DFT results

At the r²SCAN level, Ti5Mn4Ga [P4/mmm] shows a C11 of 208 GPa, a C12 of 46.2 GPa, a C13 of 60.2 GPa, a C33 of 194 GPa, a C44 of 52.7 GPa and a C66 of 60.1 GPa.

According to r2SCAN+rVV10, a-In20.7Zn9.8W7.2O62.3 (remark: a learned potential made the glass; this method failed its lab check; its conductivities tend to be low) has a kAF (T = 600 K) of 0.778 W/m-K.

According to r²SCAN, CaZn2 [Imma] has a phonon energy ħω below which 50% of the resistivity ρ(77 K) arises of 12 meV.

According to r2SCAN with spin–orbit coupling, free carriers (electrons) in monoclinic strontium metaniobate has a thermopower at 600 K for a doping level of 1e+18 cm⁻³ of -725 μV/K, a thermopower at 600 K for a doping level of 1e+19 cm⁻³ of -526 μV/K, a thermopower at 600 K for a doping level of 1e+20 cm⁻³ of -329 μV/K and a thermopower at 600 K for a doping level of 1e+21 cm⁻³ of -144 μV/K.